DFT results

We ran r²SCAN on Ti2CoB2 [Cmmm] and found that its ωp is 3.75 eV, its Fermi velocity vF (rms) is 3.70 ×10⁵ m/s, its ρ·λ is 13.9 ×10⁻¹⁶ Ω m², its lowest Drude plasma frequency is 2.71 eV, its maximum plasma frequency is 4.39 eV and its best-axis ρλ is 10.7 ×10⁻¹⁶ Ω m².